- InS [R-3m], sheet, 1 layer: rVV10 cleavage energy E_cl 0.32 J m-2
- SnO2 [P-3m1], sheet, 1 layer: optB88-vdW cleavage energy E_cl 0.50 J m-2
- trigonal Li2ThBr6 [P-31m, trigonal], two-dimensional (2D) nanosheet, 2-layer: MACE-MPA-0+D3(BJ) (machine-learned potential) cleavage energy E_cl 0.20 J m-2
- trigonal CuAs2Se [P3m1, trigonal], two-dimensional (2D) nanosheet, 1 monolayer: rVV10 cleavage energy E_cl 0.80 J m-2
- monoclinic MnPtSe4 [C2/m, monoclinic], two-dimensional (2D) nanosheet, 2-layer: rVV10 (remark: not the ground state) cleavage energy E_cl 0.51 J m-2
- KSnFBr2 [P21/m], sheet, 1 layer: r2SCAN+D3(BJ) cleavage energy E_cl 0.25 J m-2
- AsP [P21/m], sheet, 2 layers: r2SCAN+D4 cleavage energy E_cl 0.25 J m-2
- Ni3GaTe2 [P63/mmc], sheet, 2 layers: rVV10 cleavage energy E_cl 0.57 J m-2
- ZrTe3 [P21/m], sheet, 3 layers: rVV10 (remark: doubtful) cleavage energy E_cl 0.35 J m-2
- SnCl2 [C2/m], sheet, 1 layer: LDA cleavage energy E_cl 0.38 J m-2
- rhombohedral HfSeH2 [R-3m, rhombohedral], two-dimensional (2D) nanosheet, 3-layer: rVV10 cleavage energy E_cl 0.44 J m-2
- monoclinic WMo2S6 [Cm, monoclinic], two-dimensional (2D) nanosheet, 2-layer: rVV10 cleavage energy E_cl 0.47 J m-2
- monoclinic ordered WSe0.5Te1.5 [Cm, monoclinic], two-dimensional (2D) nanosheet, 1 monolayer: rVV10 cleavage energy E_cl 0.46 J m-2
- Na2PtI6 [R-3], sheet, 2 layers: PET-OMat-S+D3(BJ) (machine-learned potential) cleavage energy E_cl 0.29 J m-2
- HfPt2S6 [R-3], sheet, 1 layer: rVV10 cleavage energy E_cl 0.39 J m-2
- rhombohedral Zr3TaS8 [R-3m, rhombohedral], two-dimensional (2D) nanosheet, 3-layer: r2SCAN+D3(BJ) cleavage energy E_cl 0.37 J m-2